Calculated properties

r2SCAN gives monoclinic ordered Mg0.5Cd0.5O (Cm, #8) (at T = 300 K) an a-axis κph within one 100 nm crystallite of 5.0 W/(m·K), a lattice thermal conductivity κL of an individual 100 nm crystallite along the b axis of 14 W/(m·K) and an intragrain lattice thermal conductivity along c for a grain size of 100 nm of 6.2 W/(m·K).